We ran r2SCAN on Ru-99 Moessbauer spectrometry of scandium zirconium ruthenium germanide Sc2ZrRu3Ge3 [#38] and found that its mean isomer shift against Ru metal is -0.38 mm/s. We ran r2SCAN on the barium arsenide Ba2As [#225] and found that its lattice constant a is 7.845 Å, its density is 4.810 g/cm³ and its mean distance to the nearest neighbour is 3.397 Å. When intermetallic YIr2Ga2 [#139] is calculated with r2SCAN, the interband ε2 (0.5 eV) is 65, the interband ε2 (0.75 eV) is 38, the interband ε2 (1 eV) is 20, the interband ε2 (1.25 eV) is 15, the interband ε2 (1.5 eV) is 20 and the interband ε2 (2 eV) is 20. We ran r2SCAN on the strontium niobium oxide Sr5Nb5O17 [#58] and found that its unscreened plasma energy of free electrons is 1.41 eV, its least unscreened plasma energy over polarisations is 0.15 eV, its lowest plasmon is 1.17 eV, its width of clear window above plasmon is 2.83 eV, its sunlight absorbed by an opaque piece is 80 % and its daylight through a 10 nm film is 97 %. We ran r2SCAN+rVV10 on the hexagonal WSe2(0001)/hexagonal BaAgSb(0001) interface and found that its work of separation is 0.467 J/m², its shortest distance across is 3.27 Å and its interface dipole is 2.56 eV. We ran r2SCAN on intermetallic RuPd3In4 [#123] and found that its width of hyperbolic range is 0.00 eV and its mean interband ε2 from 800 to 2500 nm is 27. We ran r2SCAN on Pr2ReC2 [Pnma] and found that its states at the Fermi level is 0.39 per eV per atom. We ran r2SCAN on the lithium copper fluoride Li2CuF6 [#58] and found that its electron mass (along b) is 16 m_e and its electron mass (along a) is 18 m_e.